First-principles data

With PBEsol, we obtain for elemental tin (space group P21/m, monoclinic) a volume of the unit cell of 359.9 Å³, a number of atoms in the cell of 10 and a volume per atom of 35.99 Å³.